Computed values

r2SCAN run on Fe3Ge (I4/mmm, no. 139) finished: cell volume = 97.52 Å³, number of atoms in the cell = 8, volume per atom = 12.19 Å³
r2SCAN+rVV10 run on CsIn2SbAs (R-3m, no. 166) finished: cell volume (hexagonal axes) = 1048 Å³, number of atoms in the cell = 30, volume per atom = 34.95 Å³
B3LYP run on RbAuCl4 (C2/c, no. 15) finished: cell volume = 815.0 Å³, number of atoms in the cell = 24
r2SCAN run on K3PO3Se (P2_1/m, no. 11) finished: cell volume = 329.6 Å³, number of atoms in the cell = 16